Computed values

compound  space group  functional  result
Ti2NbGe  P21/m  PET-MAD-S 1.6 (machine-learned potential)  VRH shear modulus G 47.83 GPa; E_VRH 128.4 GPa; highest zone-center phonon frequency of the computed cell 288.2 cm⁻¹; excess enthalpy over a mechanical mixture of Cmcm Ti3Ge and Cmcm Nb3Ge 6.832 meV per atom; Hill-averaged Poisson ratio 0.342; longitudinal wave velocity of the polycrystalline aggregate 5.473 km/s
In3BiTe4  I4/mmm  PBEsol  VRH shear modulus G 13.32 GPa; E_VRH 36.39 GPa; elastic constant C11 83.52 GPa; elastic constant C12 34.15 GPa; elastic constant C13 27.14 GPa; elastic constant C33 68.70 GPa
In4As3Bi  P-43m  r²SCAN  VRH shear modulus G 24.56 GPa; E_VRH 63.43 GPa; elastic constant C11 72.56 GPa; elastic constant C12 39.72 GPa; elastic constant C44 32.16 GPa; Hill-averaged Poisson ratio 0.291